AgInI2 [I4/mcm]; r²SCAN+rVV10; total magnetic moment: 0.00 μB/formula unit
BaVS3 [Pm-3m]; r2SCAN (remark: another spin order may be lower); total magnetic moment: 1.00 μB/formula unit